First-principles data

| compound | space group | method | result |
|---|---|---|---|
| WVIr2 | P4/mmm | optB86b-vdW | unit-cell volume 57.43 Å³; number of formula units Z 1 |
| anti-ThCr2Si2-type Gd2BiO2 | - | HSE06 | unit-cell volume 209.2 Å³; number of formula units Z 2 |
| Hf3Ge2 | P4/mbm | r²SCAN+D4 | unit-cell volume 186.5 Å³; number of formula units Z 2 |
| CaMgNH | Imma | r2SCAN | unit-cell volume (16 atoms) 215.9 Å³ |
| SrY4S6 | Cmcm | r2SCAN | unit-cell volume (44 atoms) 1029 Å³ |
| ScGe2SbTe5 | P3m1 | rev-vdW-DF2 | unit-cell volume 262.5 Å³; number of atoms in the cell 9 |
| ordered Sr4Ga0.5Al5.5O12Se | P-4 | r2SCAN | unit-cell volume 813.7 Å³; number of atoms in the cell 46; volume per atom 17.69 Å³ |
| Cs4BeAs2 | R-3m | LDA | unit-cell volume (hexagonal axes) 819.4 Å³; number of formula units Z 3 |
| In3AlP2Sb2 | Pm | PBEsol | unit-cell volume 451.3 Å³; number of atoms in the cell 16; volume per atom 28.20 Å³ |
| gallium nitride | - | Stillinger-Weber (force field) | unit-cell volume 45.93 Å³; number of formula units Z 2; volume per atom 11.48 Å³ |
| Sc5BN6 | P3m1 | PET-OMAD-S (machine-learned potential) | unit-cell volume (12 atoms) 154.5 Å³ |
| InAlO3 | R3m | PET-OMAD-S (machine-learned potential) | unit-cell volume (hexagonal axes) 164.0 Å³; number of formula units Z 3 |
| Ce3VO6 | R-3 | r²SCAN+U | unit-cell volume (hexagonal axes, 60 atoms) 907.8 Å³ |
| Ba2ZnSn | Fm-3m | SevenNet-0 (machine-learned potential) | unit-cell volume (Z = 4) 594.9 Å³; volume per atom 37.18 Å³ |
| CsCl-type MoAl | - | PET-OMat-S (machine-learned potential) | unit-cell volume (2 atoms) 30.49 Å³ |
| indium suboxide | Pn-3m | PBE | unit-cell volume (6 atoms) 135.9 Å³ |
| NdBiAl2O6 | Imm2 | HSE06 | unit-cell volume (Z = 2) 213.0 Å³ |
| CuGa6Sb7Te8Cl24 | P-1 | r²SCAN+rVV10 | unit-cell volume 1379 Å³; number of formula units Z 1 |
| Ca3NbO6 | R-3 | r2SCAN | unit-cell volume (hexagonal axes) 859.8 Å³; number of atoms in the cell 60 |
| SrMg3SiN4 | I4_1/a | PBE+D3 | unit-cell volume 1783 Å³; number of atoms in the cell 144 |
| Sr4Zn | I4/mmm | HSE06 | unit-cell volume 459.2 Å³; number of formula units Z 2 |
| Cd2PbSe3 | I-4m2 | PET-OMAD-S (machine-learned potential) | unit-cell volume (12 atoms) 376.5 Å³ |
| CsScS2 | R-3m | vdW-DF | unit-cell volume (hexagonal axes) 324.1 Å³; number of atoms in the cell 12; volume per atom 27.01 Å³ |
| Ti3CuAl2 | P2/m | PET-OMat-S (machine-learned potential) | unit-cell volume 186.3 Å³; number of formula units Z 2; volume per atom 15.52 Å³ |
| CsScRu(CN)6 | F-43m | r2SCAN | unit-cell volume (Z = 4) 1227 Å³ |
| IrPt2Zn5 | I4/mmm | r2SCAN | unit-cell volume 223.4 Å³; number of atoms in the cell 16; volume per atom 13.96 Å³ |
| RuMoCN | P6_3mc | SevenNet-l3i5 (machine-learned potential) | unit-cell volume (8 atoms) 86.06 Å³ |
| B2 W0.5Mo0.5 | Pm-3m | PW91 | unit-cell volume 32.10 Å³; number of atoms in the cell 2 |
| La5Ag2Sb | I4/mcm | r²SCAN+rVV10 | unit-cell volume 974.4 Å³; number of atoms in the cell 32 |
| Ag3CuBr4 | R-3m | GFN1-xTB (tight binding) | unit-cell volume (hexagonal axes) 569.0 Å³; number of atoms in the cell 24; volume per atom 23.71 Å³ |
| Mg14Ga2O17 | Fmm2 | r²SCAN+U | unit-cell volume (132 atoms) 1275 Å³ |
| chalcopyrite silver gallium selenide | - | SCAN | unit-cell volume 396.5 Å³; number of atoms in the cell 16; volume per atom 24.78 Å³ |